First-principles data

* monoclinic La2HBr3 (C2/m): r²SCAN+rVV10 electron effective mass along [010] 0.77 m_e, electron effective mass m_e* at 8° from the (001) normal 1.6 m_e, electron mass 8° off the a-axis 8.2 m_e
* monoclinic DyI3 (C2/m): r²SCAN+rVV10 electron effective mass along [010] 0.58 m_e, electron effective mass along an axis tilted 10 degrees from [101] 0.71 m_e, electron effective mass along an axis tilted 10 degrees from [10−1] 1.5 m_e
* triclinic Na2CuInF8 (P-1): DFT (r2SCAN) electron effective mass along an axis tilted 3 degrees from [1−10] 4.8 m_e, electron effective mass along an axis tilted 17 degrees from [11−1] 45 m_e
* trigonal Li3LaAs2 (P-3m1): DFT (r2SCAN) conduction-band effective mass parallel to the ab plane 0.34 m_e, electron effective mass m_e* along the c direction 0.49 m_e
* orthorhombic Li4Lu2O5 (Cmmm): DFT (r2SCAN) electron effective mass along [010] 0.66 m_e, electron effective mass along a 0.68 m_e, electron effective mass m_e* along the c direction 0.75 m_e
* trigonal MnV2O6 (P-31m): r²SCAN+U conduction-band effective mass parallel to the ab plane 3.3 m_e, electron effective mass m_e* along the c direction 25 m_e
* C13H12N2O2 (Cc): r²SCAN+rVV10 electron effective mass along [010] 7.2 m_e
* triclinic LiFeV(PO4)2F2 (P1): r²SCAN+U electron effective mass along a 1.4 m_e, electron effective mass m_e* at 19° from the (001) normal 31 m_e